First-principles data

1. ZrTaCo4 (F-43m, #216): EAM (force field) unit cell volume (24 atoms) 322.8 Å³
2. Cs3TaS4 (Pnma, #62): r²SCAN+rVV10 unit cell volume (32 atoms) 1131 Å³